Calculated properties

With r²SCAN, we obtain for orthorhombic Ca-Sn compound Ca3Sn13 in Amm2 a Sn–Sn nearest-neighbor distance of 3.01 Å and a minimum Ca–Sn interatomic distance of 3.35 Å.

With r²SCAN, we obtain for Y4Cu2AuSb8 in I-42m a Poisson's ratio of 0.33, a calculated density of 7.48 g/cm^3 and a modulus of hydrostatic compression of 72.2 GPa.

Calculations on TaRhCuGa in F-43m with r²SCAN yield a mean atomic volume of 14 Å³/atom.

With optB88-vdW, we obtain for orthorhombic cesium tetrachlorocuprate in Pnma an E_form of -1.6 eV atom⁻¹.

With r²SCAN, we obtain for tetragonal Ti-Mn-Rh compound Ti4MnRh in P4/mmm a density of states at the Fermi level of 0.96 per eV per atom.

With r²SCAN with hybrid band edges, we obtain for a-Al0.7Mg0.3O1.35/4H-SiC (remark: a learned potential made the glass; this method failed a lab check: barrier for electrons) a conduction-band offset ΔEc (Al0.7Mg0.3O1.35 relative to 4H-SiC) of 1.165 eV.

Calculations on hexagonal gold chromium oxide Au3Cr7O12 in P63/mcm (carriers: holes) with HSE06 with spin-orbit coupling where it matters, averaged at 300 K, over all directions (remark: without spin-orbit coupling) yield a HSE06 mean hole effective mass mh* of 0.62 mₑ.

Calculations on orthorhombic gold scandium tin sulfide AuScSnS3 in Cmcm with r²SCAN yield an electron occupation of the 5d subshell per gold atom of 9.5, a centre of gravity of the occupied Au 5d states with respect to the top of the valence band of -4.28 eV, an electron occupation of the 3d subshell per scandium atom of 1.6, an electron occupation of the 5s subshell per tin atom of 1.8, a centre of gravity of the occupied Sn 5s states with respect to the top of the valence band of -6.06 eV and an electron occupation of the 5p subshell per tin atom of 1.8.